DFT results

Compound & Symmetry & System & Functional & Result \\
\hline
Zn2ZrMo4N8 & P2/m & temperature: 300 & Boltzmann equation in PET-MAD, on a structure that the potential relaxed and DFT didn't & mean width of the phonons, as a share of their frequency, at 300 K by the Boltzmann equation in a learned potential 0.76 %; share of the lattice thermal conductivity that is tunnelling between modes at 300 K by the Boltzmann equation in a learned potential 2.06 %; share of the heat-carrying phonons' scattering that is by four-phonon collisions at 300 K by the Boltzmann equation in a learned potential 8.9 %; free path beyond which half of the heat is carried at 300 K by the Boltzmann equation in a learned potential 20.3 nm \\
Li2HgS2 & P-4m2 & temperature: 300 & Boltzmann equation in PET-MAD, on a structure that the potential relaxed and DFT didn't & mean width of the phonons, as a share of their frequency, at 300 K by the Boltzmann equation in a learned potential 10.34 % \\